Q: What does r2SCAN give for SrPd2GaSn in P4/nmm?
A: The interband ε2 (0.5 eV) is 95, the interband ε2 (0.75 eV) is 47, the interband ε2 (1 eV) is 28, the interband ε2 (1.25 eV) is 19, the interband ε2 (1.5 eV) is 14 and the interband ε2 (2 eV) is 10.

Q: What does r2SCAN give for K6TeO6 in R-3?
A: The electrons per atom (filled shells, O 2p) is 5.2 and the band centre from the valence band top (filled shells, O 2p) is -1.26 eV.

Task: estimate the r²SCAN+rVV10 with HSE06 band edges result for Zr vacancy in 1T-ZrS2 in P-3m1 (in the growth that favours it most).
Answer: formation energy with Fermi level in mid gap 3.47 eV

Task: estimate the r²SCAN+rVV10 result for K7Pt4(CN)16·6H2O in P-1.
Answer: elastic constant (C45) 3.4 GPa, elastic constant (C46) 0.5 GPa and elastic constant (C56) -0.1 GPa

Task: estimate the TASK result for ordered In0.2Al0.8N in I-4.
Answer: calculated excess of the least direct gap over the band gap in TASK 0.00 eV

Q: What does Stillinger-Weber (force field) give for Hg3Se2Te in P3m1?
A: The shear modulus (Hill average) is 16.50 GPa, the Young's modulus (Hill average) is 44.37 GPa, the elastic constant C11 is 70.58 GPa, the elastic constant C12 is 36.43 GPa, the elastic constant C13 is 34.40 GPa and the elastic constant C33 is 75.53 GPa.

Q: What does r2SCAN give for Sc6PS3 in P21/m?
A: The plasma frequency is 1.61 eV, the rms Fermi velocity is 1.83 ×10⁵ m/s, the resistivity times mean free path is 37.0 ×10⁻¹⁶ Ω m², the lowest plasma frequency is 1.49 eV, the highest plasma frequency is 1.75 eV and the resistivity times mean free path along best axis is 34.3 ×10⁻¹⁶ Ω m².

Task: estimate the r2SCAN result for FePtNi10 in C2/m (-0.8% uniaxial strain along [010]).
Answer: volume 11.1 Å³ per atom

Q: What does r2SCAN give for Al7C in P3?
A: The formation energy is 0.02 eV per atom.

Task: estimate the r2SCAN result for ScCo2NiC in P4/mmm.
Answer: reflectance (450 nm) 44 %, reflectance (550 nm) 45 %, reflectance (633 nm) 44 % and reflectance (650 nm) 44 %

Q: What does r2SCAN give for CaNiAs in P63/mmc?
A: The interband ε2 (3 eV) is 5.4 and the interband ε2 (5 eV) is 6.1.

Q: What does evGW0@r²SCAN give for SrZrN2 in R-3m?
A: The calculated band gap is 0.84 eV.

Q: What does r2SCAN give for ZrZnGaAl in Pmmm?
A: The resistivity at 300 K (a) is 6.6 μΩ cm, the resistivity at 300 K (b) is 7.6 μΩ cm and the resistivity at 300 K (c) is 7.1 μΩ cm.

Q: What does PBEsol give for Mg2In2Br5Cl in I4/mmm?
A: The hole mass (harmonic mean over directions) is 0.632 m_e, the shear modulus (Hill average) is 16.85 GPa, the Young's modulus (Hill average) is 42.97 GPa, the highest zone-centre vibration of the computed cell is 299.1 cm⁻¹, the Poisson's ratio (Hill average) is 0.275 and the longitudinal speed of sound in a polycrystal is 3.564 km/s.

Q: What does r2SCAN give for ZnSiTeO6 in P-31c?
A: The field gradient Vzz (Te) is 4.97 ×10²¹ V/m², the field gradient's asymmetry (Te) is 0.00, the field gradient Vzz (O) is -11.1 ×10²¹ V/m², the field gradient's asymmetry (O) is 0.74, the quadrupole coupling size (O) is 6.90 MHz and the highest NQR line (O) is 1.90 MHz.

Q: What does r2SCAN give for the (010) facet of sodium tetrahydridogallate in Cmcm (top layer 2 H, then NaGa, from the bulk band edges)?
A: The surface electron affinity is 1.58 eV.